NiRh2Ru3 (P-1), Ru-99 Moessbauer spectrometry; r²SCAN; site-averaged isomer shift δ_IS (rel. to Ru metal): -0.02 mm/s